## Co23B6(111) (space group Fm-3m)
DFT (r2SCAN) results
r2SCAN molecular adsorption energy of H2O: -0.64 eV

## In3S4(100) (space group I-43m)
DFT (r2SCAN) results
r2SCAN molecular adsorption energy of H2O: -0.54 eV